DFT results

Sr2NiPt4Si3 [P-4m2] / r2SCAN (remark: metallic, and in good metals electrons carry most of the heat) / ratio of bulk modulus to shear modulus: 3.62 / P-wave velocity V$_P$: 4.21 km/s / shear sound velocity: 1.89 km/s / mean acoustic wave velocity: 2.13 km/s / Debye temperature θ$_D$: 242 K / theoretical minimum κ$_L$: 0.64 W m-1 K-1
ScMgZr$_2$N [P4/mmm] / r2SCAN / electric field gradient V$_{zz}$ at N: 0.88 ×10²¹ V/m² / asymmetry parameter of the electric field gradient at N: 0.00 / N quadrupolar coupling constant C$_Q$ (absolute value): 0.433 MHz / highest ν$_{NQR}$(N): 0.325 MHz
Ba2GaAsO [P21/m] / r²SCAN+rVV10 / elastic stiffness constant C$_{46}$: 6.2 GPa
Pd$_8$PTe$_2$ [C2/m] / r2SCAN / DOS at the Fermi level: 0.45 per eV per atom
Ba2CaWO6 [I4/m], (001) surface, ending in half a plane of Ba over O / r2SCAN / Δz of surface Ba (positive away from the slab center): -0.42 Å
ZrTiTe$_3$ [P2$_1$/m], (010) facet, 9.5 Å thick layer / HSE06 / DOS within ~0.2 eV of E$_F$: 0.296 states/eV per atom
Ba$_2$Mg$_2$Zn$_3$ [C2/m] / r2SCAN / DOS at the Fermi level: 0.63 per eV per atom
hexagonal B2ErIr3 [P6/mmm] / r2SCAN / ε″ (interband, 3 eV): 18 / ε″ (interband, 5 eV): 9.6
Ni9Ge2S2 [I-4m2] / r2SCAN / C$_{abs}$/V of a small sphere in water (400–700 nm): 21 μm²/μm³ / C$_{abs}$/V of a small sphere in water (700–1350 nm): 3.5 μm²/μm³
scheelite-type BaMoO$_4$, +2.4% [100] uniaxial strain, lateral dimensions fixed / r2SCAN / lowest optical-branch frequency at the BZ center (negative for an imaginary mode): 78.37 cm⁻¹ / average high-frequency dielectric constant: 3.323 / n$_{avg}$ (long-wavelength limit, mean over directions): 1.823
Ge$_8$Te$_7$Se [R3m] / HSE06 with spin-orbit coupling where it matters, at 300 K / m*$_{DOS}$,e (HSE06): 0.26 m_e
TiS$_3$ [Cmcm], -1.5% (010) biaxial strain / GFN1-xTB (tight binding) (remark: doubtful: it relaxed to a cell whose proportions differ from the given one's by over 8%) / lowest optical-branch frequency at the BZ center (negative for an imaginary mode): 95.40 cm⁻¹